DFT results

Within r²SCAN, Yb₂SiO₄ (Fddd) is found to have a magnetic moment per formula unit of 0.00 μB.
Within r²SCAN, Tl₂CuCl₃F (Cmmm) is found to have a magnetic moment per formula unit of 0.00 μB.
Within r²SCAN, Fe8Rh3Pd (I4/mmm) is found to have a magnetic moment per formula unit of 27.43 μB.
CsMn2P2 (I4/mmm) was studied in LDA (remark: other calculations of this phase find no net moment), where its magnetic moment per formula unit equals 3.26 μB.
Within HSE, SiSeS (Cmmm) is found to have a magnetic moment per formula unit of 0.00 μB.
Within SOGGA11, the Fe-Co compound Fe₇Co₂ (P3̄m1) is found to have a magnetic moment per formula unit of 21.17 μB.
Within r²SCAN, the Th-Ga compound ThGa₃ (Pm3̄m) is found to have a magnetic moment per formula unit of 0.00 μB.
monoclinic LaPO₄ was studied in r²SCAN, where its magnetic moment per formula unit equals 0.00 μB.
Within r²SCAN, CsRu₂P₂ (cesium ruthenium phosphide) (I4/mmm) is found to have a magnetic moment per formula unit of 0.00 μB.
TaNb2O5 (R-3m) was studied in r²SCAN, where its magnetic moment per formula unit equals 0.00 μB.
Within HSE, HgZn₆O₇ (mercury zinc oxide) (P2₁) is found to have a magnetic moment per formula unit of 0.00 μB.
Within HSE, SrTiN₂ (strontium titanium nitride) (P4/nmm) is found to have a magnetic moment per formula unit of 0.00 μB.
Within GGA-PBEsol, Sr₂RuZrO₆ (strontium ruthenium zirconium oxide) (P4/mmm) (remark: another spin order may be lower) is found to have a magnetic moment per formula unit of 1.80 μB.
Within GGA-PBE, Ca₂MgSi₃N₆ (P1) is found to have a magnetic moment per formula unit of 0.00 μB.
Within GGA-PBEsol, MnCu2Ga (P4/mmm) (remark: not the ground state) is found to have a magnetic moment per formula unit of 2.35 μB.
Within rVV10, TiCrO2Br2 (Pmm2) (remark: another spin order may be lower) is found to have a magnetic moment per formula unit of 4.00 μB.
Within r²SCAN+rVV10, the Y-Bi compound Y₇Bi₄ (C2/m) is found to have a magnetic moment per formula unit of 4.45 μB.
Within r²SCAN, LiRh3 (Imm2) is found to have a magnetic moment per formula unit of 0.00 μB.
Within HISS, the Rh-Co-Ag compound RhCo₃Ag₂ (Amm2) (remark: another spin order may be lower) is found to have a magnetic moment per formula unit of 7.52 μB.
Within HSE, LaBiO₄ (lanthanum bismuth oxide) (C2/c) is found to have a magnetic moment per formula unit of 0.00 μB.
B₉C₂N₉ (P6̄m2) was studied in r²SCAN+rVV10, where its magnetic moment per formula unit equals 0.00 μB.
ZrGa (Cmcm) was studied in r²SCAN, where its magnetic moment per formula unit equals 0.00 μB.
Within r²SCAN, the Hf-Ti-Ni-Os compound Hf₂Ti₃Ni₂Os₃ (Pmma) is found to have a magnetic moment per formula unit of 0.00 μB.
the V-Mn-Fe compound VMnFe₆ (Pm3̄) was studied in r²SCAN, where its magnetic moment per formula unit equals 11.21 μB.
KTlSe (potassium thallium selenide) (Pmn2₁) was studied in r²SCAN+rVV10, where its magnetic moment per formula unit equals 0.00 μB.
Within LDA, UFeSe₃ (uranium iron selenide) (Cmcm) (remark: other calculations of this phase find no net moment) is found to have a magnetic moment per formula unit of 2.00 μB.
Within r²SCAN, FeCo4Ga (P3m1) is found to have a magnetic moment per formula unit of 9.83 μB.
Within r²SCAN, PrLuO3 (Pnma) (remark: 4f moments left out) is found to have a magnetic moment per formula unit of 0.00 μB.
K₇TaAs₄ (potassium tantalum arsenide) (Pmn2₁) was studied in r²SCAN+rVV10, where its magnetic moment per formula unit equals 0.00 μB.
Within r²SCAN+rVV10, Mn₃V₇O₁₀ (manganese vanadium oxide) (P2/m) is found to have a magnetic moment per formula unit of 0.00 μB.
NaAu₃S₂ (sodium gold sulfide) (Ibam) was studied in r²SCAN+rVV10, where its magnetic moment per formula unit equals 0.00 μB.
Within r²SCAN+U, Ce3(BO3)2Cl3 (P63/m) is found to have a magnetic moment per formula unit of 3.00 μB.